Computed values

Q: What does r2SCAN give for RuTi₂Sc (#71)?
A: The absorption cross section per unit volume of a small sphere in water from 400 to 700 nm is 12 μm²/μm³ and the absorption cross section per unit volume of a small sphere in water from 700 to 1350 nm is 4.1 μm²/μm³.

Q: What does r2SCAN give for ZnYF₆ (#225)?
A: The 4d orbital population per Y atom (occupied states) is 0.9, the EF-referenced center of mass of the occupied Y 4d partial DOS is -2.06 eV, the 3d orbital population per Zn atom (occupied states) is 9.6, the EF-referenced center of mass of the occupied Zn 3d partial DOS is -4.34 eV, the 2p orbital population per F atom (occupied states) is 5.6 and the EF-referenced center of mass of the occupied F 2p partial DOS is -1.59 eV.

Task: estimate the PBEsol result for CuLi2IrH6 (P-3m1) (on the lattice of NaLi2IrH6).
Answer: calculated E_gap 1.68 eV

Q: What does r2SCAN+rVV10 give for Al₃Sc (111)/LiNbO₃ (112̄0) (lithium niobate structure)?
A: The equilibrium interface separation deq is 1.98 Å.

Q: What does r2SCANh give for NdScB₆H₂₄ (#202)?
A: The atomic volume is 10.1 Å^3/atom.

Q: What does r2SCAN give for TiFeIn5 (P4/mmm)?
A: The D(EF) is 0.49 per eV per atom.

Q: What does r2SCAN give for KIO₂F₂ (#29)?
A: The hole eff. mass (c direction) is 2.2 m0 and the m*h,a is 8.1 m0.

Task: estimate the r2SCAN+U+rVV10 shifted to the HSE06 gap result for FeKCsBr₄ (#2).
Answer: refractive index extrapolated to infinite wavelength 1.74, ε_inf 3.02, n at 589 nm 1.77, long-wavelength refractive-index anisotropy 0.021, birefringence at 589 nm 0.023 and Abbe no. 30

Q: What does r2SCAN+U give for Ba2CuUO6 (I4/m)?
A: The atomic volume is 14.9 Å^3/atom.

Task: estimate the r2SCAN+rVV10 result for trigonal SiO₂ (101̄0)/rhombohedral Sr₂NBr (101̄4).
Answer: minimum distance across the interface d_min 1.66 Å

Task: estimate the r2SCAN+rVV10 result for RbInO (C2/m).
Answer: ΔE(VB1–VB2) 0.75 eV

Task: estimate the HSE06 result for the Si 2p3/2 core level of MgZnSi2P4 (I-4).
Answer: binding energy relative to the valence band maximum 99.54 eV

Q: What does r2SCAN give for the (101) face of Ga₂BiS₄ (#126) (top layer half a plane of S, then half a plane of Ga, half a plane of S, S, Ga, S and Bi)?
A: The calculated surface band gap is 2.57 eV.

Task: estimate the r2SCAN+rVV10 result for BiSr₂Ba₂SbO (#107).
Answer: effective mass of electrons in the (001) plane 0.16 m0 and electron effective mass me* along the c direction 1.0 m0

Q: What does rSCAN give for AgLiF₂ (#166) (remark: doubtful: it includes the strain energy of another functional's geometry)?
A: The formation energy is -2.12 eV per atom.

Q: What does r2SCAN+U and HSE06 give for PdCoY₂O₆ (#14)?
A: The ε(0) is 16.3.

Q: What does HISS give for AlNi₁₂P₃ (#123) (at 3 GPa)?
A: The N(E) within ~0.4 eV of EF is 0.344 states/eV per atom.

Task: estimate the rev-vdW-DF2 result for CTe₂ (#136).
Answer: me* 0.60 m0

Q: What does r2SCAN+U + spin-orbit coupling give for W₃Ca₂O₈ (#8)?
A: The undoped Seebeck coefficient at 900 K is 140 uV/K.

Task: estimate the r2SCAN result for Sn₃Rh₆SrSi (#187) (remark: metallic, and in good metals electrons carry most of the heat).
Answer: bulk modulus divided by modulus of rigidity 2.23, longitudinal wave velocity 5.15 km/s, transverse acoustic velocity 2.73 km/s, mean sound velocity vm 3.05 km/s, Debye temperature θD 351 K and minimal lattice thermal conductivity (k_min) 0.88 W m-1 K-1

Task: estimate the r2SCAN result for AlGa₂ZnCa (#119).
Answer: minimum optical phonon frequency ω_min at the Γ point (imaginary modes negative) 89.44 cm⁻¹

Q: What does r2SCAN give for Sn₂SrF₆ (#15) (remark: elastically unstable)?
A: The elastic constant C46 is -7.4 GPa.

Task: estimate the AM05 result for alpha-Ta2C (P-3m1).
Answer: N(E) within ~0.4 eV of EF 0.283 states/eV per atom

Task: estimate the HSE06 + spin-orbit coupling result for mobile holes (h⁺) in naldrettite (Pd₂Sb).
Answer: (PF/τ)_max (600 K) 0.47 ×10¹⁰ W/(m K² s) and (PF/τ)_max (900 K) 2.8 ×10¹⁰ W/(m K² s)

Task: estimate the r2SCAN result for NiMnSc (#74).
Answer: logarithmic derivative of the magnetic moment with respect to volume 0.77 and bulk modulus (K) 110 GPa

Q: What does r2SCAN give for Ca2PdSn3 (Cm)?
A: The unscreened free-electron (Drude) plasma energy is 3.14 eV, the smallest principal Drude plasma energy ħω_p is 2.63 eV, the energy of the lowest plasmon mode is 12.69 eV, the opaque-surface solar absorptance α_sol is 43 %, the visible light transmission (VLT) through a 10 nm film is 22 % and the width of the hyperbolic frequency range is 0.00 eV.

Q: What does r2SCAN give for BiSc₃₁O₆₄ (#8)?
A: The atomic volume is 10.7 Å^3/atom.

Task: estimate the HSE06 result for C₁₅H₁₅NO₃S (#2).
Answer: calculated E_gap 4.77 eV

Q: What does HSE06 give for Na3Sc2MoO6 (C2/m)?
A: The largest absolute integrated magnetization in any Mo atomic sphere is 1.73 μ_B.

Task: estimate the PBEsol result for PtAu4 (I4/m).
Answer: minimum optical phonon frequency ω_min at the Γ point (imaginary modes negative) 83.30 cm⁻¹

Task: estimate the r2SCAN result for the (130) face of Zn₂Ca₃Ge₃ (#63).
Answer: E_surf 0.78 J/m²

Task: estimate the r2SCAN result for Ta6WRu3 (P21/m).
Answer: calculated E_gap 0.00 eV